DFT results

We ran DFT-PBEsol on MnPtS2 (space group R-3m, #166) and found that its unit cell volume (hexagonal axes, 12 atoms) is 178.7 Å³.
We ran vdW-DF3-opt2 on boron sulfide (space group P-6c2, #188) and found that its unit cell volume (70 atoms) is 1282 Å³.
We ran vdW-DF3-opt2 on hexavanadium tridecaoxide (space group C2/m, #12) and found that its unit cell volume is 431.7 Å³ and its number of formula units Z is 2.
When NiCuAl2 (space group R3m, #160) is calculated with EAM (force field) (remark: doubtful: it relaxed to a cell whose proportions differ from the given one's by over 8%), the unit cell volume (hexagonal axes, 12 atoms) is 169.3 Å³ and the volume per atom is 14.11 Å³.
We ran BEEF-vdW on CuSiNS (space group P63mc, #186) and found that its unit cell volume (8 atoms) is 167.0 Å³.
We ran DFT-HSE06 on Co2ZnGe2 (space group P-3m1) and found that its unit cell volume is 65.63 Å³ and its number of atoms in the cell is 5.
When SrCa2LaNi (space group P4/mmm, #123) is calculated with DFT-PBEsol, the unit cell volume is 173.3 Å³ and the number of formula units Z is 1.
When Rb2Cu2TiS4 (space group P42/mcm, #132) is calculated with r²SCAN+rVV10, the unit cell volume (18 atoms) is 405.4 Å³.
We ran HISS on CsNaK2I4 (space group P2/m, #10) and found that its unit cell volume (8 atoms) is 367.6 Å³ and its volume per atom is 45.94 Å³.
We ran DFT-r2SCAN on Ge3SiC (space group Cm) and found that its unit cell volume (Z = 4) is 347.8 Å³ and its volume per atom is 17.39 Å³.
When TiIrGe (space group P-62m) is calculated with DFT-HSE06, the unit cell volume is 135.7 Å³ and the number of formula units Z is 3.
We ran DFT-r2SCAN on Sc2ZrSnB (space group P4/mmm, #123) and found that its unit cell volume is 99.65 Å³, its number of formula units Z is 1 and its volume per atom is 19.93 Å³.
When VPt3Se8 (space group P2/m, #10) is calculated with PBE+D3(BJ), the unit cell volume is 240.1 Å³, the number of formula units Z is 1 and the volume per atom is 20.00 Å³.
When TaSiCSn (space group Pmm2, #25) is calculated with DFT-PBE, the unit cell volume is 68.32 Å³ and the number of formula units Z is 1.
We ran DFT-PBEsol on TiCu9 (space group C2/m, #12) and found that its unit cell volume (20 atoms) is 236.1 Å³ and its volume per atom is 11.80 Å³.
We ran DFT-r2SCAN on RbZn4As3 (space group P4/mmm, #123) and found that its unit cell volume (Z = 1) is 179.4 Å³.